First-principles data

a hydrogen-like model (on r2SCAN+rVV10's band mass) gives H in an interstitial position in Be1 Hg4 Se5 (I-4, No. 82) (remark: a hydrogen-like estimate) an energy separation between the deepest defect level and the nearest band edge of 0.00 eV and a donor CTL below the CB minimum of 0.00 eV. r2SCAN, against HSE06's band edges gives interstitial Al in Y3InO6 (R-3) an energy separation between the deepest defect level and the nearest band edge of 1.04 eV.